Simulation summary

r2SCAN predicts that HfPd2Cu (I4/mmm, no. 139) has an E above hull of 21 meV atom⁻¹, an E_coh of 5.26 eV per atom, a Fermi-level density of states of 0.37 per eV per atom, a γ_bare of 3.48 mJ/(mol K²), a density of 12.38 g/cm^3 and an energy of formation including the spin-orbit interaction of -0.643 eV per atom. r2SCAN gives TaMnRh2 (I4/mmm) an E above hull of 0.0 meV atom⁻¹, an E_coh of 6.08 eV per atom, a Fermi-level density of states of 0.21 per eV per atom, a γ_bare of 2.00 mJ/(mol K²), a density of 12.32 g/cm^3 and an energy of formation including the spin-orbit interaction of -0.564 eV per atom. r2SCAN gives YCo3Ge2 (P6/mmm, no. 191) an E above hull of 115 meV atom⁻¹, an E_coh of 4.69 eV per atom, a Fermi-level density of states of 0.39 per eV per atom, a γ_bare of 5.46 mJ/(mol K²) and a density of 7.96 g/cm^3. r2SCAN gives Co2ZnC (R-3m, no. 166) an E above hull of 194 meV atom⁻¹, an E_coh of 4.47 eV per atom, a Fermi-level density of states of 0.37 per eV per atom, a γ_bare of 3.52 mJ/(mol K²) and a density of 7.97 g/cm^3. r2SCAN predicts that Sc3Ru3GaGe2 (P-62m, no. 189) has an E above hull of 0.0 meV atom⁻¹, an E_coh of 5.41 eV per atom, a Fermi-level density of states of 0.41 per eV per atom, a γ_bare of 8.64 mJ/(mol K²) and a density of 7.49 g/cm^3. r2SCAN predicts that BaNiIrP2 (I-4m2, no. 119) has an E above hull of 51 meV atom⁻¹, an E_coh of 5.01 eV per atom, a Fermi-level density of states of 0.67 per eV per atom, a γ_bare of 7.90 mJ/(mol K²), a density of 7.74 g/cm^3 and an energy of formation including the spin-orbit interaction of -0.893 eV per atom. r2SCAN predicts that HfZr5Si4 (P4/m) has an E above hull of 0.0 meV atom⁻¹, an E_coh of 6.27 eV per atom, a Fermi-level density of states of 0.72 per eV per atom, a γ_bare of 17.0 mJ/(mol K²), a density of 6.67 g/cm^3 and an energy of formation including the spin-orbit interaction of -0.920 eV per atom. r2SCAN gives Cu2Ag2Au5 (C2/m, no. 12) an E above hull of 50 meV atom⁻¹, an E_coh of 3.42 eV per atom, a Fermi-level density of states of 0.27 per eV per atom, a γ_bare of 5.67 mJ/(mol K²), a density of 15.07 g/cm^3 and an energy of formation including the spin-orbit interaction of -0.021 eV per atom. r2SCAN predicts that Na2CrPN4 (I-4) has an E above hull of 79 meV atom⁻¹, an E_coh of 4.13 eV per atom, a Fermi-level density of states of 0.05 per eV per atom, a γ_bare of 0.96 mJ/(mol K²) and a density of 3.16 g/cm^3. r2SCAN predicts that Mg6Rh5Ga (Immm, no. 71) has an E above hull of 47 meV atom⁻¹, an E_coh of 3.85 eV per atom, a Fermi-level density of states of 0.26 per eV per atom, a γ_bare of 7.4 mJ/(mol K²) and a density of 6.71 g/cm^3. r2SCAN gives Cs2MgPd3F12 (R-3m, no. 166) an E above hull of 31 meV atom⁻¹, an E_coh of 3.70 eV per atom, a Fermi-level density of states of 0.06 per eV per atom, a γ_bare of 2.7 mJ/(mol K²) and a density of 4.60 g/cm^3. r2SCAN gives Au7Zn3 (C2/m, no. 12) an E above hull of 14 meV atom⁻¹, an E_coh of 2.99 eV per atom, a Fermi-level density of states of 0.27 per eV per atom, a γ_bare of 6.5 mJ/(mol K²), a density of 15.87 g/cm^3 and an energy of formation including the spin-orbit interaction of -0.157 eV per atom. r2SCAN predicts that Y5HfZn6 (Immm, no. 71) has an E above hull of 39 meV atom⁻¹, an E_coh of 3.31 eV per atom, a Fermi-level density of states of 0.70 per eV per atom, a γ_bare of 19.8 mJ/(mol K²), a density of 6.50 g/cm^3 and an energy of formation including the spin-orbit interaction of -0.331 eV per atom. r2SCAN predicts that ordered Ta0.5Nb0.5 (Pm-3m, no. 221) has an E above hull of 11 meV atom⁻¹, an E_coh of 7.19 eV per atom, a Fermi-level density of states of 1.33 per eV per atom, a γ_bare of 3.12 mJ/(mol K²), a density of 12.6 g/cm^3 and an energy of formation including the spin-orbit interaction of 0.002 eV per atom. In the lab, Ta0.5Nb0.5 (alloy, Im-3m) shows a Sommerfeld coefficient of 6.53 mJ/(mol K²). r2SCAN predicts that Sc2CoCuIn4 (Amm2) has an E above hull of 72 meV atom⁻¹, an E_coh of 3.58 eV per atom, a Fermi-level density of states of 0.45 per eV per atom, a γ_bare of 8.56 mJ/(mol K²) and a density of 7.23 g/cm^3. r2SCAN predicts that RhPt2Zn8 (Immm, no. 71) has an E above hull of 18 meV atom⁻¹, an E_coh of 3.02 eV per atom, a Fermi-level density of states of 0.32 per eV per atom, a γ_bare of 8.1 mJ/(mol K²), a density of 10.68 g/cm^3 and an energy of formation including the spin-orbit interaction of -0.410 eV per atom. r2SCAN+rVV10 predicts that NiTh5Se4 (I4/m, no. 87) has an E above hull of 0.0 meV atom⁻¹, an E_coh of 6.24 eV per atom, a Fermi-level density of states of 0.65 per eV per atom, a γ_bare of 15.2 mJ/(mol K²), a density of 9.83 g/cm^3 and an energy of formation including the spin-orbit interaction of -1.491 eV per atom. r2SCAN+rVV10 gives EuHfSb2 (R-3m, no. 166) an E above hull of 0.0 meV atom⁻¹, an E_coh of 4.64 eV per atom, a Fermi-level density of states of 0.36 per eV per atom, a γ_bare of 3.40 mJ/(mol K²), a density of 8.42 g/cm^3 and an energy of formation including the spin-orbit interaction of -0.975 eV per atom. r2SCAN+rVV10 predicts that Na2AgPdBr6 (P1, no. 1) has an E above hull of 35 meV atom⁻¹, an E_coh of 2.79 eV per atom, a Fermi-level density of states of 0.16 per eV per atom, a γ_bare of 3.8 mJ/(mol K²) and a density of 4.65 g/cm^3. r2SCAN gives SrLaAg2Ge2 (P-3m1, no. 164) an E above hull of 8 meV atom⁻¹, an E_coh of 3.81 eV per atom, a Fermi-level density of states of 0.51 per eV per atom, a γ_bare of 7.20 mJ/(mol K²) and a density of 6.51 g/cm^3. r2SCAN predicts that Y2MnIr4Si3 (P-4m2, no. 115) has an E above hull of 0.0 meV atom⁻¹, an E_coh of 6.46 eV per atom, a Fermi-level density of states of 0.45 per eV per atom, a γ_bare of 10.5 mJ/(mol K²), a density of 10.75 g/cm^3 and an energy of formation including the spin-orbit interaction of -1.050 eV per atom. r2SCAN gives Y2W2C3 (C2/m, no. 12) an E above hull of 0.0 meV atom⁻¹, an E_coh of 7.14 eV per atom, a Fermi-level density of states of 0.21 per eV per atom, a γ_bare of 3.43 mJ/(mol K²), a density of 9.34 g/cm^3 and an energy of formation including the spin-orbit interaction of -0.417 eV per atom. r2SCAN predicts that ZrMn4Si2 (P42/mnm) has an E above hull of 39 meV atom⁻¹, an E_coh of 4.44 eV per atom, a Fermi-level density of states of 0.49 per eV per atom, a γ_bare of 8.05 mJ/(mol K²) and a density of 6.14 g/cm^3. r2SCAN gives Ca2AgAtO6 (R3) an E above hull of 56 meV atom⁻¹, a Fermi-level density of states of 0.06 per eV per atom, a γ_bare of 1.4 mJ/(mol K²), a density of 5.71 g/cm^3 and an energy of formation including the spin-orbit interaction of -1.428 eV per atom.